Sr2Ag4In5 (space group Immm)
functional: DFT-r2SCAN
field gradient Vzz (Sr): 4.36 ×10²¹ V/m²
field gradient's asymmetry (Sr): 0.13
quadrupole coupling size (Sr): 32.2 MHz
highest NQR line (Sr): 5.36 MHz
field gradient Vzz (Ag): -5.58 ×10²¹ V/m²
field gradient's asymmetry (Ag): 0.32

Sr$_{6}$Al$_{7}$O$_{16}$ (space group I-43d, no. 220)
functional: DFT-r2SCAN
bulk modulus: 100 GPa